DFT results

melt-quenched amorphous SiO2–Y2O3 (89.5 mol% SiO2, 10.5 mol% Y2O3) by DFT (r2SCAN) (remark: a learned potential made the glass) => formation energy -3.063 eV atom⁻¹
melt-quenched amorphous Si0.56Al0.25Y0.19O1.21N0.38 by DFT (r2SCAN) (remark: a learned potential made the glass) => formation energy -2.640 eV atom⁻¹
melt-quenched amorphous Ge32As28Te15.2Se24.8 (at.%) by r2SCAN+D3 (remark: a learned potential made the glass) => formation energy -0.007 eV atom⁻¹
amorphous Si64Ta27Ti9 oxynitride with 22% N by DFT (r2SCAN) (remark: a learned potential made the glass) => formation energy -2.448 eV atom⁻¹
melt-quenched amorphous SiO2–SrO (86 mol% SiO2, 14 mol% SrO) by DFT (r2SCAN) (remark: a learned potential made the glass) => formation energy -2.957 eV atom⁻¹
amorphous Si64Mg36 oxynitride with 12% N by DFT (r2SCAN) (remark: a learned potential made the glass) => formation energy -2.650 eV atom⁻¹